{"formula": "monoclinic Sc3CrN4", "sg": "P2/c", "xc": "DFT (r2SCAN)", "highest spin moment of any atom [Bohr magnetons]": 2.715}
{"formula": "orthorhombic Sr3SnSe4", "sg": "Pmm2", "xc": "HSE06 + SOC", "Seebeck tensor component S_aa at 600 K without doping [μV/K]": -107, "Seebeck tensor component S_aa at 900 K without doping [μV/K]": -76, "undoped b-axis Seebeck coefficient at 600 K [μV/K]": -49, "undoped b-axis Seebeck coefficient at 900 K [μV/K]": 41, "thermoelectric power of the undoped crystal parallel to the c axis at 600 K [μV/K]": -61, "thermoelectric power of the undoped crystal parallel to the c axis at 900 K [μV/K]": -40}
{"formula": "tetragonal ordered CdS0.75Te0.25", "sg": "P-4m2", "xc": "DFT (PBEsol)", "lowest zone-center optical phonon frequency (negative if imaginary) [1/cm]": 32.47, "orientation-averaged phonon thermal conductivity at room temperature [W/mK]": 4.481, "κ_ph(300 K) perpendicular to the c axis [W/mK]": 5.149, "average lattice thermal conductivity of the isotopically pure crystal at room temperature [W/mK]": 4.575}
{"formula": "monoclinic Co2Cu3Au3", "sg": "P2/m", "xc": "vdW-DF-cx", "remark": "doubtful: it includes the strain energy of another functional's geometry", "formation enthalpy [eV atom⁻¹]": 0.17}